Simulation summary

r2SCAN meta-GGA run on C₁₂H₉NO₃S₂ (space group P1̄) finished: r2SCAN gap without the coupling = 2.14 eV